Simulation summary

According to r²SCAN + SOC, holes in Li2SeO4·H2O (space group No. 4) (remark: The holes are so heavy that they may hop rather than move in bands, which the calculation assumes) has a maximum S²σ/τ at room temperature of 5.7 ×10¹⁰ W/(m K² s), a maximum S²σ/τ at 600 K of 5.0 ×10¹⁰ W/(m K² s) and a maximum S²σ/τ at 900 K of 5.4 ×10¹⁰ W/(m K² s).

At the r²SCAN + SOC level, Cu2 Hg1 S1 Se3 Si1 (space group No. 8) (remark: The undoped crystal's own electrons and holes change the coefficient by 10 μV/K or more up to 10¹⁹ per cm³ at 600 K and up to 10²⁰ at 900 K, and the second set's often at heavier doping and lower temperature too. Those values, of which some even have their sign reversed, hang on the gap, and on giving electrons and holes the same relaxation time. r2SCAN usually makes a gap too narrow. HSE06 gives these bands a gap of 1.05 eV) shows an undoped conductivity σ divided by scattering time τ at room temperature of 0.0016 ×10¹⁸ per Ω m s, an undoped conductivity σ divided by scattering time τ at 600 K of 0.15 ×10¹⁸ per Ω m s and an undoped conductivity σ divided by scattering time τ at 900 K of 0.87 ×10¹⁸ per Ω m s.

At the r²SCAN+rVV10 level, Al1 Cu1 Te2 (space group No. 6) shows a nearest-neighbour Cu–Te distance of 2.63 Å and a nearest-neighbour Al–Te distance of 2.64 Å.

At the HSE06 + SOC level, holes in BaNb4O11 (space group P6322) shows an absolute Seebeck coefficient S(T = 300 K) at doping level N = 1e+18 cm⁻³ of 653 μV K⁻¹, an absolute Seebeck coefficient S(T = 300 K) at doping level N = 1e+19 cm⁻³ of 457 μV K⁻¹, an absolute Seebeck coefficient S(T = 300 K) at doping level N = 1e+20 cm⁻³ of 279 μV K⁻¹ and an absolute Seebeck coefficient S(T = 300 K) at doping level N = 1e+21 cm⁻³ of 155 μV K⁻¹.

According to r²SCAN+rVV10 shifted to the HSE06 gap, Bi2 O1 S1 Sr5 (space group No. 123) has a long-wavelength refractive index of 2.65, an electronic part of the relative permittivity (εel) of 7.04, an index of refraction at 589 nm of 3.27, a Δn (long-wavelength limit) of 0.037, a birefringence at a wavelength of 589 nm of 0.164 and a photon energy hν at the 1 per micron onset of direct absorption of 1.51 eV.

According to DFT-r2SCAN, Al7 Cu16 Yb6 (space group No. 225) has an Yb 5d PDOS at EF (states/eV/Yb atom) of 0.65, an Yb 4f PDOS at EF (states/eV/Yb atom) of 2.96, a Cu 3d PDOS at EF (states/eV/Cu atom) of 0.10 and an Al 3p PDOS at EF (states/eV/Al atom) of 0.48.

According to DFT-r2SCAN, the (0001) surface of SiB3N4 (space group R-3m) has an E_vac − E_VBM of 5.83 eV.

At the DFT-r2SCAN level, As4 Ge1 Y5 (space group No. 87) shows an optical reflectivity R at 450 nm of 31 %, an optical reflectivity R at 550 nm of 31 %, an optical reflectivity R at 633 nm of 32 % and an optical reflectivity R at 650 nm of 33 %.

According to DFT-r2SCAN, the (101) surface of NdPd2Si2 (space group I4/mmm) (ending in half a plane of Nd over Pd) has a γ_surf of 1.58 J m-2.

At the r²SCAN+rVV10 level, Ca1 Ga1 Ir1 Sr1 (space group No. 160) shows a DOS at EF with SOC of 0.61 per eV per atom.

According to r²SCAN+rVV10, Sn1 Te3 Tl2 (space group No. 62) has a formation energy of -0.32 eV/atom.

According to DFT-PBEsol, Sr2Ca2Sb2Se (space group I4/mmm) (at 1 GPa) has a cell volume per atom of 32.9 Å3/atom.

At the r²SCAN+rVV10 level, CuAlSe2(110)/BiAlO3(11-20) shows a shortest nearest-neighbor distance across the interface of 1.80 Å.

At the MACE-MPA-0 (machine-learned potential) level, Mo1 Pd2 Pt2 W1 (space group No. 25) (superlattice with 1/1 periodicity) shows a cell volume per atom of 15.3 Å3/atom.

According to HSE06 + SOC, n-type carriers in Au1 Na2 Sb1 (space group No. 63) has an absolute Seebeck coefficient S(T = 600 K) at doping level N = 1e+18 cm⁻³ of -460 μV K⁻¹, an absolute Seebeck coefficient S(T = 600 K) at doping level N = 1e+19 cm⁻³ of -293 μV K⁻¹ and an absolute Seebeck coefficient S(T = 600 K) at doping level N = 1e+20 cm⁻³ of -127 μV K⁻¹.

At the r²SCAN+rVV10 level, Sb1 Sc1 Se3 (space group No. 160) (600 K) shows a phonon thermal conductivity (κph) of 1.6 W/(m·K), a monoisotopic lattice thermal conductivity of 1.6 W/(m·K), a phonon thermal conductivity κph in grains of size 100 nm of 1.2 W/(m·K), a lattice thermal diffusivity (D_lat) of 0.97 mm²/s, a volumetric heat capacity at constant volume of 1.61 MJ/(m³ K) and a heat-capacity-weighted anharmonic linewidth-to-frequency ratio in percent of 5.9.